Calculated properties

SrCuMg30O32 (P4/mmm) by r2SCAN+U => energy above the convex hull 47 meV/atom, ρ 3.77 g/cm^3